First-principles data

At the r2SCAN+U level, TiOF (P2/m) shows a C<sub>44</sub> of 45.0 GPa, a C<sub>55</sub> of 49.1 GPa, a C<sub>66</sub> of 53.6 GPa, a C<sub>15</sub> of 2.1 GPa, a C<sub>25</sub> of -0.1 GPa and a C<sub>35</sub> of -11.9 GPa.
At the r2SCAN meta-GGA level, Cu3SbS3 (P21/c) shows an electron effective mass for density of states calculations of 2.8 m_e, a N<sub>C</sub> (300 K) of 1.2e+20 cm^-3, a CB1–CB2 separation of 0.00 eV, a hole effective mass of 0.91 m_e, a density-of-states mass m<sub>d</sub>* for holes of 1.0 m_e and a N<sub>v</sub> at 300 K of 2.5e+19 cm^-3.
At the r2SCAN+rVV10 level, PmPo (Fm-3m) shows an average net Bader charge per Pm atom of 1.43 e and an average net Bader charge per Po atom of -1.43 e.
According to HSE06 hybrid DFT, a zirconium substitutional on scandium in Rb<sub>2</sub>YScTe<sub>4</sub> (P2/m) has a transition level ε(0/+1) measured from the VBM of 1.16 eV and a transition level ε(0/+1) measured down from the CBM of 0.60 eV.
At the r2SCAN meta-GGA level, L12 TiAl3 (Pm-3m) (remark: without LO-TO splitting) shows a maximum zone-center phonon frequency (no LO-TO splitting) of 360 cm-1.
At the r2SCAN meta-GGA level, HfZrPt<sub>4</sub>Al<sub>2</sub> (P-6m2) shows a N(E<sub>F</sub>) with SOC of 0.45 per eV per atom and a cohesion energy calculated with SO coupling of 6.15 eV/atom.
According to r2SCAN+rVV10, a silver substitutional on platinum in PtPdF<sub>5</sub> (C2/c) (substitution level 1/4) has a density of electronic states g(E) within roughly 0.4 eV on either side of the Fermi level of 0.304 states/eV per atom.
At the DFT (PBEsol) level, an antimony substitutional on silicon in Zr<sub>2</sub>Ge<sub>3</sub>SiN<sub>8</sub> (R3m) (substitution level 1/4) shows a substitutional energy of 3.3 eV.